Calculations on MgAl$_{2}$Se$_{4}$ [I-42m] with r2SCAN and r2SCAN+rVV10 yield a max. EO coefficient r$_{ij}$ of 0.81 pm/V, a maximum electro-optic figure of merit n³r of 9.11 pm/V and a maximum n³r/ε with ε along the applied field of 1.26 pm/V.
Calculations on Sr7Y6F31 [R3] with r2SCAN shifted to the HSE06 gap yield a n(0) of 1.64, an ion-clamped dielectric constant of 2.68, an index of refraction n for 589 nm light of 1.78 and a double refraction at long wavelengths of 0.080.
With DFT (r2SCAN), we obtain for the 193Ir Mössbauer spectrum of Zr$_{3}$NiIr$_{2}$ZnGa$_{2}$ [Amm2] an isomer shift (IS) at the Ir site relative to Ir metal of 1.76 mm/s.
With r2SCAN+U, we obtain for RaVSi$_{2}$O$_{7}$ [I4/mmm] an occupation n_3d per V atom of 3.1, a V 3d-band center vs. VBM (occupied states) of -3.63 eV, an occupation n_3p per Si atom of 0.9, a Si 3p-band center vs. VBM (occupied states) of -6.43 eV, an occupation n_2p per O atom of 5.1 and an O 2p-band center vs. VBM (occupied states) of -4.38 eV.
With DFT (r2SCAN), we obtain for VTcC [Pca21] a ρ of 7.98 g/cm^3, a cohesive energy E$_{c}$ of 6.51 eV atom⁻¹ and an electronic density of states at the Fermi level N(E$_{F}$) of 0.614 per eV per atom.
Calculations on BaSr$_{2}$MgCl$_{8}$ [P2/m] with r2SCAN+rVV10 yield an EFG V$_{zz}$ (Ba) of 10.7 ×10²¹ V/m², a η$_{Q}$(Ba) of 0.40, a Ba NQCC (absolute value) of 61.1 MHz, a position of the highest-frequency peak in the barium NQR spectrum of 31.4 MHz, an EFG V$_{zz}$ (Sr) of 2.88 ×10²¹ V/m² and a η$_{Q}$(Sr) of 0.10.
With PET-OMAD-S (machine-learned potential), we obtain for TiMo3B4 [Pmm2] (remark: without LO-TO splitting) a highest optical phonon frequency at Γ of 689 cm⁻¹.
Calculations on Sc$_{2}$V$_{2}$O$_{7}$ [Fd-3m] with hybrid DFT (HSE06) yield a theoretical min. direct gap of 2.69 eV.
Calculations on ZnGaAl$_{2}$ [P4/mmm] with DFT (r2SCAN) yield a density of electronic states at ε$_{F}$ of 0.34 per eV per atom.
With MACE-MPA-0 (machine-learned potential), we obtain for the (010) surface of TbH2O2Cl [P21/m] (3.6 Å film) (remark: not the ground state; doubtful: the cells may differ in a second way, such as a distortion that only some of them made, so their differences needn't come from the stated change) a surface energy σ of 0.3 J/m².
Calculations on NbRhAl [P6$_{3}$/mmc] with DFT (r2SCAN) yield an atomic volume of 15 A^3/atom.
With DFT (r2SCAN), we obtain for a self-trapped electron in YP5 [P21/m] (remark: no self-trapped carrier was found) a trapping energy E$_{trap}$ of 0.00 eV.
Calculations on a niobium-for-tin substitution in BiSnSbO$_{6}$ [P-31c] with r2SCAN with HSE06 band edges yield a (0/+) defect level above the top of the valence band of 2.47 eV.
Calculations on BaGd2O3 [C2/m] with hybrid DFT (HSE06) yield a theoretical band gap of 0.0 eV.
Calculations on AgGaTeSe(11-1) surface [Cc] (Se termination above Ga, from the bulk band edges) with hybrid DFT (HSE06) yield a surface EA of 4.5 eV.
Calculations on Hf2TeSe2S [P2/m] (temperature: 300, bands: hse06, doping: 20) with Boltzmann transport with scattering in proportion to the density of states (r2SCAN's bands fitted to HSE06's, with spin-orbit coupling) yield an n-type Seebeck coefficient S (n = 10²⁰ cm⁻³, T = 300 K, scattering rate ∝ DOS) of -28 μV K⁻¹ and a thermopower at p = 10²⁰ cm⁻³ and T = 300 K with a scattering rate proportional to the density of states of 54 μV K⁻¹.
Calculations on ZnBeTe$_{2}$ [P-4m2] with an optimally tuned hybrid with spin-orbit coupling yield a theoretical band gap of 2.6 eV.
With DFT (PBEsol), we obtain for Co$_{3}$Ni$_{4}$ [R3] (+1.5% shear, axes [1-100] and [0001]) a DOS within ~0.2 eV of E$_{F}$ of 1.128 states/eV per atom, a spin polarization around the Fermi energy of -71.44 %, a highest spin moment of any atom of 1.630 Bohr magnetons, a strain energy per atom of 0.768 meV per atom and a stress in shear of 1.571 GPa.
With DFT (LDA), we obtain for ThPdAl [P-62m] an atomic volume of 20 A^3/atom.
Calculations on PbCdSn$_{2}$Se$_{4}$ [Cccm] with hybrid DFT (HSE06) yield a theoretical band gap of 0.0 eV.
With r2SCAN+rVV10, we obtain for Ba3SrPtBi2 [Immm] an E above hull of 103 meV per atom, a cohesive energy E$_{c}$ of 3.82 eV atom⁻¹, a ρ of 6.29 g/cm^3 and a formation energy per atom including spin-orbit coupling of -0.950 eV atom⁻¹.
With DFT (r2SCAN), we obtain for K$_{2}$Li$_{2}$ThS$_{4}$ [C2/m] a formation enthalpy of -1.8 eV atom⁻¹.
With DFT (r2SCAN), we obtain for Mg$_{2}$CrTiN$_{4}$ [P2/m] a bare Drude plasma energy of 1.65 eV, a smallest principal Drude plasma energy ħω_p of 0.73 eV, a lowest-energy plasmon of 9.72 eV, an absorptance averaged over the solar spectrum in the opaque limit of 69 %, a daylight transmittance of a 10 nm film of 58 % and a width of the photon-energy range with hyperbolic dispersion of 0.23 eV.
With DFT (r2SCAN), we obtain for Ba$_{2}$Au$_{7}$Sb [P-4m2] an imaginary part of the interband dielectric function at 0.5 eV of 21, an imaginary part of the interband dielectric function at 0.75 eV of 58, an imaginary part of the interband dielectric function at 1 eV of 35, an imaginary part of the interband dielectric function at 1.25 eV of 22, an imaginary part of the interband dielectric function at 1.5 eV of 19 and an imaginary part of the interband dielectric function at 2 eV of 16.
With DFT (r2SCAN), we obtain for Sr$_{2}$ScIn$_{2}$GaO$_{8}$ [Pmc2$_{1}$] (nonmagnetic calculation) a formation enthalpy of -2.6 eV atom⁻¹.
Calculations on amorphous C$_{81}$H$_{19}$ (mass density 2.206 g cm⁻³) with r2SCAN+rVV10 (remark: a learned potential made the glass; this method failed its lab check; its conductivities tend to be low) yield a k$_{AF}$ (T = 300 K) of 1.53 W m-1 K-1 and a D$_{th}$ at room temperature of 0.835 mm²/s.
Calculations on K$_{2}$TcN$_{3}$ [Cmcm] with r2SCAN shifted to the HSE06 gap yield a refractive index n along [100] at λ = 589 nm of 2.43, an index of refraction along b at a wavelength of 589 nm of 2.74 and a real part of the refractive index for E ∥ c at 589 nm of 1.71.
With DFT (r2SCAN), we obtain for Pd$_{6}$Cu$_{5}$Ag [Cmmm] a density of electronic states at ε$_{F}$ of 0.44 per eV per atom.
With r2SCAN with HSE06 band edges, we obtain for Cl on O's site in SrCa2O3 [P-3m1] (site 1b at 0 0 0.5, in the growth that favours it most) a defect formation energy at the valence band maximum (q = +1) of -2.22 eV and a defect formation energy at the valence band maximum (q = 0) of 2.75 eV.
With r2SCAN + SOC, we obtain for BaB2O3(OH)2 [P2/c] a spin splitting ΔE$_{VB}$ of 0.00 meV, a spin-splitting parameter α of the valence band of 0.00 eV Å, a conduction-band spin splitting of 0.00 meV and a conduction-band spin-splitting constant α of 0.00 eV Å.
Calculations on Ti$_{2}$CoCu [Fm-3m] with DFT (r2SCAN) yield a mean sphere-integrated spin moment per Co atom of 1.56 Bohr magnetons.
With r2SCAN+rVV10 with HSE06 band edges, we obtain for MoSi2N4 on HfSe3 a conduction band discontinuity ΔE$_{c}$ (positive if higher in MoSi$_{2}$N$_{4}$) of 1.032 eV.